Computed values

When Ba2IrO4 (I4/mmm) is calculated with r2SCAN meta-GGA, the Ba 5p orbital occupancy per atom is 5.9, the occupied Ba 5p band center relative to the Fermi level is -12.09 eV, the Ir 5d orbital occupancy per atom is 6.7, the occupied Ir 5d band center relative to the Fermi level is -3.77 eV, the O 2p orbital occupancy per atom is 5.1 and the occupied O 2p band center relative to the Fermi level is -3.59 eV.
When the (103) surface plane of ZrNb2C3 (Immm, No. 71) is calculated with r2SCAN meta-GGA, the E_surf is 1.6 J/m2.